Computed values

[r2SCAN+rVV10] MgSnSb₂ (space group I4̄2d): band centre from the valence band top (filled shells, Sb 5p) = -2.06 eV
[r2SCAN+rVV10] RbTlGeI₄ (space group I4mm): band centre from the valence band top (filled shells, Ge 4s) = -7.26 eV, electrons per atom (filled shells, Ge 4p) = 2.0, electrons per atom (filled shells, I 5p) = 5.3, band centre from the valence band top (filled shells, I 5p) = -2.35 eV
[r2SCAN+rVV10] KTlZnCl₄ (space group P2₁/m): band centre from the valence band top (filled shells, Zn 3d) = -5.11 eV, electrons per atom (filled shells, Cl 3p) = 5.6, band centre from the valence band top (filled shells, Cl 3p) = -1.51 eV
[r2SCAN+rVV10] Cs2ZnZrS4 (space group Fddd): band centre from the valence band top (filled shells, S 3p) = -1.27 eV
[r2SCAN+rVV10] Rb₂SnTe₂Se (space group P1̄): band centre from the valence band top (filled shells, Te 5s) = -9.68 eV, electrons per atom (filled shells, Te 5p) = 4.8, band centre from the valence band top (filled shells, Te 5p) = -0.86 eV, electrons per atom (filled shells, Se 4p) = 4.7, band centre from the valence band top (filled shells, Se 4p) = -2.03 eV
[r2SCAN+rVV10] Cs2CaCe2Se6 (space group C2/m): band centre from the valence band top (filled shells, Se 4p) = -1.01 eV
[r2SCAN+rVV10] Rb5SrNbAs4 (space group Cc): band centre from the valence band top (filled shells, As 4p) = -1.13 eV
[DFT-r2SCAN] AgCuZrSe3 (space group Cmcm): band centre from the valence band top (filled shells, Se 4p) = -3.40 eV